Simulation summary

When U4Ru7Ge6 [Im-3m] is calculated with r2SCAN, the volume per atom is 17.1 A^3/atom. When RbNiCrCl6 [P312] is calculated with HSE06, the magnitude of the largest Cr magnetic moment within atomic spheres is 2.77 Bohr magnetons and the magnitude of the largest Ni magnetic moment within atomic spheres is 1.69 Bohr magnetons. When OsRuAs4 [P2/m] is calculated with HSE06, the calculated E_g^dir is 1.613 eV. When C on O's site next to interstitial Cu in α-Al2O3 [R-3c] is calculated with HSE06 (remark: the host may rearrange around C_O–Cu_i(-3); the host may rearrange around Cu_i(-1); a level of C_O–Cu_i may be missing), the complex binding energy (positive if bound) for Fermi level at the conduction band minimum is 0.89 eV. When CeCmCl5 [P2_1/m] is calculated with r²SCAN+U, the average QTAIM atomic volume of Ce is 21.5 Å^3, the average QTAIM atomic volume of Cm is 20.6 Å^3 and the average QTAIM atomic volume of Cl is 28.8 Å^3. We ran r2SCAN on CrAsSe [P2_13] and found that its CBM effective mass is 1.20 m0. We ran r2SCAN on Ca2Rh5SiB2 [P4/mbm] and found that its Im ε_inter at ħω = 0.5 eV is 59, its Im ε_inter at ħω = 0.75 eV is 31, its Im ε_inter at ħω = 1 eV is 20, its Im ε_inter at ħω = 1.25 eV is 17, its Im ε_inter at ħω = 1.5 eV is 16 and its Im ε_inter at ħω = 2 eV is 16. We ran r2SCAN on V2CrPd [P4/mmm] and found that its average Bader charge of V is 0.73 e, its average Bader charge of Cr is -0.34 e and its average Bader charge of Pd is -1.12 e. We ran r2SCAN on Ce3Cu4Ge4 [Immm] and found that its plasma energy is 1.63 eV, its RMS Fermi velocity is 1.69 ×10⁵ m/s, its bulk resistivity × electron mean free path is 40.5 ×10⁻¹⁶ Ω m², its minimum plasma energy ħω_p is 1.20 eV, its maximum Drude plasma frequency is 1.98 eV and its electrical resistivity times electron mean free path (ρ·λ) for transport along the best axis is 31.6 ×10⁻¹⁶ Ω m². We ran r²SCAN+rVV10 on RaPb4S5 [Immm] and found that its energy above the convex hull is 23 meV atom⁻¹, its cohesive energy E_c is 3.92 eV/atom, its ρ is 7.19 g/cm³ and its E_form (SOC) is -0.874 eV/atom. When Ra4ZrRu3O12 [R-3m] is calculated with r2SCAN, the electron density-of-states effective mass is 7.1 m0, the conduction band effective density of states N_c at 300 K is 4.8e+20 cm^-3, the E(next same-spin CB) − E(lowest CB) is 0.00 eV, the valence-band hole effective mass is 9.8 m0, the hole DOS effective mass is 10 m0 and the valence band effective density of states N_v at 300 K is 8.4e+20 cm^-3. When Cd2ZnS2Te [I-4m2] is calculated with SevenNet-l3i5 (machine-learned potential), the frequency of the lowest Γ-point optical mode (negative values denote imaginary frequencies) is 37.55 cm^-1.